Calculated properties

Formula	Space group	System	Theory	Result	experiment
orthorhombic TiCoSi	Pnma, no. 62	-	DFT (PBEsol)	lowest optical phonon at the zone centre (negative if imaginary) 129.9 cm⁻¹; mean linear thermal expansion coefficient at 300 K 7.450 10⁻⁶/K; mean Grüneisen parameter at 300 K 1.521; heat capacity at constant pressure at 300 K 66.63 J/(mol K); entropy at 298.15 K 68.37 J/(mol K)	-
CrP₂	-	thin (100)-oriented layer, about 7 Å thick, with tungsten in place of the outermost chromium	PBEsol+DMFT	electronic heat capacity coefficient γ 2.802 mJ/(mol K²)	-
orthorhombic W₂CoPt₅	Amm2, no. 38	-	PBEsol+DMFT	electronic heat capacity coefficient γ 8.608 mJ/(mol K²)	-
orthorhombic Ce₂UN₃	Immm, no. 71	-	r2SCAN meta-GGA	energy above hull 10 meV/atom; cohesive energy 6.28 eV/atom; states at Fermi level 0.63 per eV per atom; unenhanced Sommerfeld coefficient 8.88 mJ/(mol K²); density 9.87 g/cm³; formation energy with spin-orbit coupling -1.672 eV/atom	-
tetragonal CrFe₂Rh₉	P4/mmm, no. 123	-	r2SCAN meta-GGA	energy above hull 9 meV/atom; cohesive energy 5.27 eV/atom; states at Fermi level 0.82 per eV per atom; unenhanced Sommerfeld coefficient 23.3 mJ/(mol K²); density 11.17 g/cm³	-
hexagonal Zr₂Mo₃Ir	P6₃/mmc, no. 194	-	r2SCAN meta-GGA	energy above hull 26 meV/atom; cohesive energy 6.26 eV/atom; states at Fermi level 0.84 per eV per atom; unenhanced Sommerfeld coefficient 11.88 mJ/(mol K²); density 10.34 g/cm³; formation energy with spin-orbit coupling -0.372 eV/atom	-
tetragonal Cd₂SnSiAs₄	I4̄, no. 82	-	r2SCAN+rVV10, quasi-harmonic to first order, at constant pressure, with the electrons' part, if any	heat capacity at constant pressure at 300 K by r2SCAN 186.4 J/(mol K)	-
tetragonal Mg₅NiAg₄	P4/mmm, no. 123	-	r2SCAN meta-GGA	energy above hull 24 meV/atom; cohesive energy 2.64 eV/atom; states at Fermi level 0.35 per eV per atom; unenhanced Sommerfeld coefficient 8.2 mJ/(mol K²); density 5.92 g/cm³	-
rock salt TiN	Fm3̄m, no. 225	-	r2SCAN with the coupling to phonons	Sommerfeld coefficient γ in r2SCAN 3.36 mJ/(mol K²)	Sommerfeld coefficient 3.3 mJ/(mol K²) (B1, low-temperature specific heat)
monoclinic CoTaNbSe₆	Cm, no. 8	-	PBEsol+DMFT	electronic heat capacity coefficient γ 36.207 mJ/(mol K²)	-
FeGe2	I4/mcm	at 9 GPa	PBEsol+DMFT	electronic heat capacity coefficient γ 26.238 mJ/(mol K²)	-
Y3PdIn5	P-62m	-	PBEsol+DMFT	electronic heat capacity coefficient γ 7.272 mJ/(mol K²)	-
Rh2AgCu3	P4/mmm	-	PBEsol+DMFT	electronic heat capacity coefficient γ 29.868 mJ/(mol K²)	-
Mg7In2Ga2	C2/m	-	r2SCAN meta-GGA	energy above hull 71 meV/atom; cohesive energy 2.12 eV/atom; states at Fermi level 0.32 per eV per atom; unenhanced Sommerfeld coefficient 8.5 mJ/(mol K²); density 3.73 g/cm³	-
tetragonal CoNi₂Pt	P4/mmm, no. 123	-	r2SCAN meta-GGA	energy above hull 14 meV/atom; cohesive energy 5.02 eV/atom; states at Fermi level 0.90 per eV per atom; unenhanced Sommerfeld coefficient 8.52 mJ/(mol K²); density 12.84 g/cm³; formation energy with spin-orbit coupling -0.087 eV/atom	-
orthorhombic BaSnO₃	Cmcm, no. 63	-	r2SCAN meta-GGA	lowest optical phonon at the zone centre (negative if imaginary) 74.52 cm⁻¹; mean linear thermal expansion coefficient at 300 K 8.309 10⁻⁶/K; mean Grüneisen parameter at 300 K 1.425; heat capacity at constant pressure at 300 K 103.75 J/(mol K); entropy at 298.15 K 113.60 J/(mol K)	BaSnO3 (cubic, Pm-3m): linear thermal expansion coefficient 9.3 10⁻⁶/K (ceramic, 273 to 593 K)